Simulation summary

trigonal LaCrSnO6 (P-31c); r2SCAN+U; me* 4.10 m_e
tetragonal SrBi2Ta2O9; r2SCAN+rVV10; heat of formation -2.64 eV per atom
Fm-3m PrN(100)/Ia-3 Ho2O3(100) stack; r2SCAN+rVV10; W_sep 1.10 J m⁻²; shortest nearest-neighbor distance across the interface 2.28 angstrom; potential step due to the interface dipole 0.33 eV
HfZrNiIr (F-43m); DFT-r2SCAN; real part of the dielectric function at 633 nm -1.9; imaginary part of the dielectric constant at a wavelength of 633 nm 8.3
tetragonal Mg2CdZnS4 (I-42m), Mg_Zn + Zn_Mg antisite pair, charge: 0; DFT-r2SCAN; E_f (close antisite pair) 0.02 eV
BaBe2Cl6 (C2/c); r2SCAN+rVV10; average volume per atom 25.2 A^3/atom
orthorhombic ZnIn2SnN4 (110) surface (Pmn21); DFT-r2SCAN; γ_surf 1.37 J m⁻²
Zn2Mo3O8 (P63mc), Si substituting for O (next to 2 Mo and 1 Zn), 1 in 16; DFT-PBEsol (remark: doubtful: the reference from which the result counts may be unsound); ΔE_sub 3.80 eV
triclinic SeS2 (P1); r2SCAN with spin–orbit coupling; intrinsic thermopower at 900 K with a scattering rate proportional to the density of states -748 μV K⁻¹
hexagonal KAg5S3 (P-62c), N_S center, 6h site at (0.45, 0.22, 0.25); r2SCAN with HSE06 band edges; transition level ε(+/0) measured from the VBM 0.04 eV; donor ionization energy (+/0) 1.16 eV; acceptor ionization energy (0/−) 0.96 eV; transition level ε(0/−) measured down from the CBM 0.24 eV
orthorhombic Ir3Si4 (Pnma), isolated P solute atom; DFT-r2SCAN (remark: it replaces Si; with a chemical potential of -0.45 eV for the replaced atom); heat of solution with respect to the pure elemental solute 0.20 eV
tetragonal ScRu2Ga2 (P4/mbm), Sn_Ga center, 1 out of 12; DFT-r2SCAN; length of lattice vector a 7.130 angstrom; unit-cell parameter c 3.026 angstrom; average bond length at the dopant site (11 nearest neighbors) 2.778 angstrom; atomic volume change ΔΩ/Ω0 1.699 %
monoclinic Mn6S4SeTe (Cm); DFT-HSE06 (remark: not the ground state); magnetic moment per atom 2.50 Bohr magnetons per atom
triclinic Y7TiGeW7O32 (P1); r2SCAN+U; average volume per atom 12.4 A^3/atom
trigonal Cs3Ca2PbI9 (P-3m1); r2SCAN+rVV10; EFG Vzz (Ca) 0.029 ×10²¹ V/m²; asymmetry parameter of the electric field gradient at Ca 0.00; Ca NQCC (absolute value) 0.029 MHz; highest zero-field quadrupole resonance frequency of the Ca nuclei 0.006 MHz; EFG Vzz (Pb) -0.23 ×10²¹ V/m²; asymmetry parameter of the electric field gradient at Pb 0.00
orthorhombic CuAg2P (Cmcm); r2SCAN+rVV10; heat of formation 0.05 eV per atom
La2AlCrO6 (C2/m); r2SCAN+U; hole mass 5° off the bc-plane normal 2.7 m_e; hole effective mass along b 5.3 m_e; hole effective mass at 5 degrees from the crystallographic c direction 5.4 m_e
TaV5S2 (Immm); DFT-r2SCAN; nearest-neighbour bond length d(V–S) 2.34 angstrom; nearest-neighbour bond length d(Ta–V) 2.70 angstrom
monoclinic InAl7P4As4 (Pm); DD-r2SCANH; theoretical largest Eg near the Fermi energy 2.558 eV; theoretical HOMO-LUMO gap 2.558 eV
cubic Cd3ZnS4 (P-43m); r2SCAN's bands fitted to HSE06's (with spin-orbit coupling); HSE06+SOC band gap of the bands used 2.35 eV
monoclinic SrTi(PO4)2 (C2/m); r2SCAN shifted to the HSE06 gap; n at 589 nm along the indicatrix axis 23° from the crystallographic c axis 1.80; index of refraction for b-polarized light (589 nm) 1.80; n (λ = 589 nm, E at 27° to a) 1.87
monoclinic Ag7ZnAl4 (C2/m); DFT-r2SCAN; resistivity–mean free path product along the worst axis 13.9 ×10⁻¹⁶ Ω m²
orthorhombic Sc5In2O2 (Imma); DFT-r2SCAN; crystal density 4.70 g/cm³; decomposition energy (negative if stable) 60 meV atom⁻¹; E_coh 5.09 eV per atom; density of states at the Fermi level 0.56 per eV per atom
Mg14CuAl (P-6m2); DFT-r2SCAN; B0 44 GPa